DFT results

We ran DFT (PBE) on trigonal Ga3Al2BN6 (P3m1) and found that its unit cell volume (12 atoms) is 125.5 Å³.

We ran r2SCAN meta-GGA on monoclinic Ti2Pd3Sb (C2/m) and found that its cell volume is 392.2 Å³ and its number of atoms in the cell is 24.